First-principles data

formula & symmetry & case & functional & remark & result \\
\hline
YAgSeS & P2$_1$ & free holes & HSE06+SOC & - & Seebeck coefficient at 900 K (doping 1e+18 per cm³) 570 μV/K; Seebeck coefficient at 900 K (doping 1e+19 per cm³) 373 μV/K; Seebeck coefficient at 900 K (doping 1e+20 per cm³) 192 μV/K; Seebeck coefficient at 900 K (doping 1e+21 per cm³) 102 μV/K \\
BiInF$_6$ & R$\bar{3}$ & conduction electrons & r²SCAN+SOC & - & Seebeck coefficient at 900 K (doping 1e+18 per cm³) -764 μV/K; Seebeck coefficient at 900 K (doping 1e+19 per cm³) -565 μV/K; Seebeck coefficient at 900 K (doping 1e+20 per cm³) -368 μV/K; Seebeck coefficient at 900 K (doping 1e+21 per cm³) -173 μV/K \\
Ba$_2$PtO$_3$ & Immm & conduction electrons & r²SCAN+SOC & The undoped crystal's own electrons and holes change the coefficient by 10 μV/K or more up to 10¹⁹ per cm³ at 600 K and up to 10²⁰ at 900 K, and the second set's often at heavier doping and lower temperature too. Those values hang on the gap, and on giving electrons and holes the same relaxation time. r2SCAN usually makes a gap too narrow. HSE06 gives these bands a gap of 1.71 eV & Seebeck coefficient at 900 K (doping 1e+18 per cm³) -231 μV/K; Seebeck coefficient at 900 K (doping 1e+19 per cm³) -249 μV/K; Seebeck coefficient at 900 K (doping 1e+20 per cm³) -277 μV/K; Seebeck coefficient at 900 K (doping 1e+21 per cm³) -115 μV/K \\
rhodium orthophosphate & Imma & conduction electrons & r²SCAN+SOC & - & Seebeck coefficient at 900 K (doping 1e+18 per cm³) -753 μV/K; Seebeck coefficient at 900 K (doping 1e+19 per cm³) -557 μV/K; Seebeck coefficient at 900 K (doping 1e+20 per cm³) -358 μV/K; Seebeck coefficient at 900 K (doping 1e+21 per cm³) -158 μV/K \\
AgScHfS$_4$ & Imma & conduction electrons & HSE06+SOC & - & Seebeck coefficient at 900 K (doping 1e+18 per cm³) -611 μV/K; Seebeck coefficient at 900 K (doping 1e+19 per cm³) -416 μV/K; Seebeck coefficient at 900 K (doping 1e+20 per cm³) -240 μV/K; Seebeck coefficient at 900 K (doping 1e+21 per cm³) -113 μV/K \\
ordered Hg$_{0.75}$Cd$_{0.25}$Se & Pmn2$_1$ & conduction electrons & HSE06+SOC & - & Seebeck coefficient at 900 K (doping 1e+18 per cm³) -133 μV/K; Seebeck coefficient at 900 K (doping 1e+19 per cm³) -106 μV/K \\
skutterudite ThOs$_4$As$_{12}$ & - & free holes & r²SCAN+SOC & The undoped crystal's own electrons and holes change the coefficient by 10 μV/K or more up to 10¹⁸ per cm³ at 600 K and up to 10¹⁹ at 900 K, and the second set's often at heavier doping and lower temperature too. Those values hang on the gap, and on giving electrons and holes the same relaxation time. r2SCAN usually makes a gap too narrow. HSE06 gives these bands a gap of 0.65 eV & Seebeck coefficient at 900 K (doping 1e+18 per cm³) 213 μV/K; Seebeck coefficient at 900 K (doping 1e+19 per cm³) 263 μV/K; Seebeck coefficient at 900 K (doping 1e+20 per cm³) 165 μV/K; Seebeck coefficient at 900 K (doping 1e+21 per cm³) 66 μV/K \\
Cs$_2$LiVO$_4$ & Cmc2$_1$ & conduction electrons & HSE06+SOC & The electrons are so heavy that they may hop rather than move in bands, which the calculation assumes & Seebeck coefficient at 900 K (doping 1e+18 per cm³) -815 μV/K; Seebeck coefficient at 900 K (doping 1e+19 per cm³) -616 μV/K; Seebeck coefficient at 900 K (doping 1e+20 per cm³) -418 μV/K; Seebeck coefficient at 900 K (doping 1e+21 per cm³) -218 μV/K \\